Computed values

DFT-r2SCAN predicts that a dilute As solute in Hf2InN in P63/mmc has a solution energy of As on the N site of 0.02 eV, an E_sol(As_N) at the solubility limit of 2.18 eV and a change in supercell volume on replacing one nitrogen atom with arsenic of 18.7 Å^3.